According to DFT-r2SCAN, SrAg2Au3 (P6/mmm) (remark: metallic, and in good metals electrons carry most of the heat) has a κ_e (Wiedemann–Franz, 300 K) of 49 W/m-K, a Pugh's ratio B/G of 3.17, a longitudinal sound velocity of 3.35 km/s, a v_t of 1.58 km/s, a v_m of 1.78 km/s, a T_D of 191 K and a minimum lattice contribution to the thermal conductivity of 0.47 W/m-K. At the r2SCAN+rVV10 level, PtSbTe (Pmn21) (remark: metallic, and in good metals electrons carry most of the heat) shows an electronic part of the thermal conductivity (WF law, r2SCAN, 300 K) of 23 W/m-K, a Pugh's ratio B/G of 3.40, a longitudinal sound velocity of 3.83 km/s, a v_t of 1.76 km/s, a v_m of 1.99 km/s, a T_D of 203 K and a minimum lattice contribution to the thermal conductivity of 0.48 W/m-K. At the DFT-r2SCAN level, CuCo2S4 (Fd-3m) (remark: metallic, and in good metals electrons carry most of the heat) shows a κ_e (Wiedemann–Franz, 300 K) of 7.9 W/m-K, a Pugh's ratio B/G of 2.62, a longitudinal sound velocity of 6.17 km/s, a v_t of 3.10 km/s, a v_m of 3.48 km/s, a T_D of 420 K and a minimum lattice contribution to the thermal conductivity of 1.1 W/m-K. At the DFT-r2SCAN level, TiNbWAl (P4mm) (remark: metallic, and in good metals electrons carry most of the heat) shows a κ_e (Wiedemann–Franz, 300 K) of 13 W/m-K, a Pugh's ratio B/G of 2.31, a longitudinal sound velocity of 5.50 km/s, a v_t of 2.88 km/s, a v_m of 3.22 km/s, a T_D of 377 K and a minimum lattice contribution to the thermal conductivity of 0.97 W/m-K. According to DFT-r2SCAN, NbAu3 (P4/mmm) (remark: metallic, and in good metals electrons carry most of the heat) has a κ_e (Wiedemann–Franz, 300 K) of 54 W/m-K, a Pugh's ratio B/G of 4.11, a longitudinal sound velocity of 3.68 km/s, a v_t of 1.58 km/s, a v_m of 1.78 km/s, a T_D of 204 K and a minimum lattice contribution to the thermal conductivity of 0.56 W/m-K. According to r2SCAN+rVV10, Ba2MgPd (R3m) (remark: metallic, and in good metals electrons carry most of the heat) has an electronic part of the thermal conductivity (WF law, r2SCAN, 300 K) of 14 W/m-K, a Pugh's ratio B/G of 3.65, a longitudinal sound velocity of 2.32 km/s, a v_t of 1.04 km/s, a v_m of 1.17 km/s, a T_D of 102 K and a minimum lattice contribution to the thermal conductivity of 0.21 W/m-K. According to DFT-r2SCAN, Zr4C3O (Cmmm) (remark: metallic, and in good metals electrons carry most of the heat) has a κ_e (Wiedemann–Franz, 300 K) of 42 W/m-K, a Pugh's ratio B/G of 1.39, a longitudinal sound velocity of 8.12 km/s, a v_t of 4.93 km/s, a v_m of 5.44 km/s, a T_D of 692 K and a minimum lattice contribution to the thermal conductivity of 1.8 W/m-K. According to DFT-r2SCAN, Ti6Ga2As (P-62m) (remark: metallic, and in good metals electrons carry most of the heat) has a κ_e (Wiedemann–Franz, 300 K) of 15 W/m-K, a Pugh's ratio B/G of 1.75, a longitudinal sound velocity of 6.48 km/s, a v_t of 3.69 km/s, a v_m of 4.10 km/s, a T_D of 481 K and a minimum lattice contribution to the thermal conductivity of 1.2 W/m-K. At the DFT-r2SCAN level, Rh6SnSb (Fm-3m) (remark: metallic, and in good metals electrons carry most of the heat) shows a κ_e (Wiedemann–Franz, 300 K) of 24 W/m-K, a Pugh's ratio B/G of 2.28, a longitudinal sound velocity of 5.49 km/s, a v_t of 2.89 km/s, a v_m of 3.23 km/s, a T_D of 389 K and a minimum lattice contribution to the thermal conductivity of 1.0 W/m-K. At the DFT-r2SCAN level, YPdSn (P-62m) (remark: metallic, and in good metals electrons carry most of the heat) shows a κ_e (Wiedemann–Franz, 300 K) of 25 W/m-K, a Pugh's ratio B/G of 2.52, a longitudinal sound velocity of 4.35 km/s, a v_t of 2.22 km/s, a v_m of 2.49 km/s, a T_D of 264 K and a minimum lattice contribution to the thermal conductivity of 0.62 W/m-K. At the DFT-r2SCAN level, ScMg2Ag (F-43m) (remark: metallic, and in good metals electrons carry most of the heat) shows a κ_e (Wiedemann–Franz, 300 K) of 39 W/m-K, a Pugh's ratio B/G of 1.85, a longitudinal sound velocity of 5.01 km/s, a v_t of 2.81 km/s, a v_m of 3.13 km/s, a T_D of 343 K and a minimum lattice contribution to the thermal conductivity of 0.80 W/m-K. At the DFT-r2SCAN level, LaIn2 (Imma) (remark: metallic, and in good metals electrons carry most of the heat) shows a κ_e (Wiedemann–Franz, 300 K) of 8.3 W/m-K, a Pugh's ratio B/G of 1.76, a longitudinal sound velocity of 3.75 km/s, a v_t of 2.13 km/s, a v_m of 2.37 km/s, a T_D of 231 K and a minimum lattice contribution to the thermal conductivity of 0.48 W/m-K. According to DFT-r2SCAN, HfTi5N5 (C2/m) (remark: metallic, and in good metals electrons carry most of the heat) has a κ_e (Wiedemann–Franz, 300 K) of 17 W/m-K, a Pugh's ratio B/G of 1.74, a longitudinal sound velocity of 8.00 km/s, a v_t of 4.56 km/s, a v_m of 5.07 km/s, a T_D of 683 K and a minimum lattice contribution to the thermal conductivity of 2.0 W/m-K. According to DFT-r2SCAN, B19 AuCd (Pmma) (remark: metallic, and in good metals electrons carry most of the heat) has a κ_e (Wiedemann–Franz, 300 K) of 99 W/m-K, a Pugh's ratio B/G of 5.76, a longitudinal sound velocity of 3.06 km/s, a v_t of 1.15 km/s, a v_m of 1.30 km/s, a T_D of 146 K and a minimum lattice contribution to the thermal conductivity of 0.42 W/m-K. According to DFT-r2SCAN, Sc3GaO (Pm-3m) (remark: metallic, and in good metals electrons carry most of the heat) has a κ_e (Wiedemann–Franz, 300 K) of 23 W/m-K, a Pugh's ratio B/G of 1.52, a longitudinal sound velocity of 6.86 km/s, a v_t of 4.06 km/s, a v_m of 4.50 km/s, a T_D of 528 K and a minimum lattice contribution to the thermal conductivity of 1.3 W/m-K. At the DFT-r2SCAN level, Ti2Mo2Rh (I4/mmm) (remark: metallic, and in good metals electrons carry most of the heat) shows a κ_e (Wiedemann–Franz, 300 K) of 56 W/m-K, a Pugh's ratio B/G of 2.16, a longitudinal sound velocity of 6.37 km/s, a v_t of 3.40 km/s, a v_m of 3.80 km/s, a T_D of 456 K and a minimum lattice contribution to the thermal conductivity of 1.2 W/m-K.